DFT results

strontium gallate (SrGa2O4) (Cc, #9) | MACE-MPA-0 (machine-learned potential) | unit cell volume 423.9 Å³ | number of formula units Z 4
Cu1 Hg7 (Fmmm, #69) | PET-OMAD-S (machine-learned potential) | unit-cell volume (Z = 4) 682.2 Å³
As3 Ge1 P1 Sn1 Zn2 (P1, #1) | r2SCAN meta-GGA | cell volume V 185.5 Å³ | number of formula units Z 1
L21 Ru2TiGe | revTPSS | unit cell volume (16 atoms) 218.1 Å³ | volume per atom 13.63 Å³
CsCl-type PtMn | DFT (PBEsol) (remark: not the ground state) | conventional cell volume (Z = 1) 29.13 Å³
Hf4 S3 Se5 (Pm, #6) | rVV10 | unit cell volume 299.9 Å³ | number of formula units Z 1
Mg1 Te3 Zr1 (Pc, #7) | r2SCAN+rVV10 | unit-cell volume 2636 Å³ | number of formula units Z 16
Ba4 Cu3 Ga1 (Pmm2, #25) | r2SCAN meta-GGA | unit cell volume 259.8 Å³ | number of atoms in the cell 8
I1 Na3 O1 (Pm-3m, #221) | MACE-MPA-0 (machine-learned potential) | conventional cell volume 107.6 Å³ | number of atoms in the cell 5 | volume per atom 21.52 Å³
CuAu-ordered Ga2SbAs (P-4m2) | DFT (PBE) | volume of the conventional unit cell (4 atoms) 108.0 Å³
germanium(II) fluoride (GeF2) (P41212, #92) | DFT (PBEsol) | unit cell volume (12 atoms) 190.7 Å³
Ag2 Cd1 Se2 Si1 Te2 (C2, #5) | r2SCAN+rVV10 | cell volume 446.2 Å³ | number of atoms in the cell 16